Simulation summary

4H-germanium (-0.8% uniaxial strain along [11-20]) was studied in r²SCAN, where its lowest ω_opt(Γ) (< 0 if imaginary) equals 51.62 1/cm.
Within HSE06, NbCoPd [Imm2, orthorhombic] (remark: doubtful) is found to have a lowest ω_opt(Γ) (< 0 if imaginary) of 155.9 1/cm.
Within PET-MAD-S 1.6 (machine-learned potential), InGaAl4As6 [P3m1, trigonal] is found to have a lowest ω_opt(Γ) (< 0 if imaginary) of 36.32 1/cm, a mean phonon thermal conductivity κ_ph at a temperature of 300 K of 26.49 W/m-K, an in-plane (⊥ c) lattice thermal conductivity at 300 K of 32.78 W/m-K, a c-axis lattice thermal conductivity at 300 K of 13.89 W/m-K and an average κ_L at 300 K (isotopically pure) of 26.70 W/m-K.
Within LDA, NaLiSO4 [I-4] is found to have a lowest ω_opt(Γ) (< 0 if imaginary) of 87.08 1/cm.
Within r²SCAN, cadmium stannate [Pbam, orthorhombic] (+2.4% biaxial strain in the (100) plane) is found to have a lowest ω_opt(Γ) (< 0 if imaginary) of 70.33 1/cm.
Within PET-MAD-S 1.6 (machine-learned potential), ordered In0.5Al0.5P0.5Sb0.5 [Pmm2, orthorhombic] is found to have a lowest ω_opt(Γ) (< 0 if imaginary) of 36.35 1/cm.
Within r²SCAN, Y3Sc2InN6 [Cmmm, orthorhombic] is found to have a lowest ω_opt(Γ) (< 0 if imaginary) of -49.29 1/cm.
lithium peroxide [P-62m, hexagonal] was studied in PBEsol, where its lowest ω_opt(Γ) (< 0 if imaginary) equals 101.6 1/cm, its mean phonon thermal conductivity κ_ph at a temperature of 300 K equals 6.585 W/m-K, its in-plane (⊥ c) lattice thermal conductivity at 300 K equals 5.654 W/m-K, its c-axis lattice thermal conductivity at 300 K equals 8.448 W/m-K and its average κ_L at 300 K (isotopically pure) equals 6.609 W/m-K.
Within r²SCAN, ScCuRhSi2 [I-4m2, tetragonal] is found to have a lowest ω_opt(Γ) (< 0 if imaginary) of 131.0 1/cm.
InGeSbSe4 [R3m] (+6.75% shear strain between [11-20] and [0001]) was studied in r2SCAN+rVV10, where its lowest ω_opt(Γ) (< 0 if imaginary) equals 26.43 1/cm.
Within PET-OMat-S+D3(BJ) (machine-learned potential), trirutile MgBi2O6 (+1% uniaxial strain along [001]) is found to have a lowest ω_opt(Γ) (< 0 if imaginary) of -105.2 1/cm.
ordered Ga0.5Al0.5BSb2 [Pmm2, orthorhombic] (+3% biaxial strain in the (001) plane) was studied in PBEsol, where its lowest ω_opt(Γ) (< 0 if imaginary) equals 65.93 1/cm.
Cu3S2 [R32, rhombohedral] was studied in HISS, where its lowest ω_opt(Γ) (< 0 if imaginary) equals 103.3 1/cm.
Ca3SeC3 [P-6m2] (-0.75% uniaxial strain along [0001]) was studied in SG4, where its lowest ω_opt(Γ) (< 0 if imaginary) equals 80.59 1/cm.
Ru2Cu2Zn3Cd [Fmmm] was studied in HSE06, where its lowest ω_opt(Γ) (< 0 if imaginary) equals 58.92 1/cm.
In4NPAs2 [P-4m2] was studied in PBEsol, where its lowest ω_opt(Γ) (< 0 if imaginary) equals 40.87 1/cm, its reflectance (589 nm) equals 34.69 %, its RI at 589 nm equals 3.633, its extinction coefficient at 589 nm equals 0.887, its RI at 193 nm equals 1.203 and its extinction coefficient at 193 nm equals 2.426.